Computed values

Task: estimate the r2SCAN result for Cd2 S1 Se1 Te1 Zn1 [No. 8] (remark: doubtful: it includes the strain energy of another functional's geometry).
Answer: Cd2ZnS2Te–Cd2ZnSe2Te mixing energy (P3m1 endmembers as reference) 0.657 meV/atom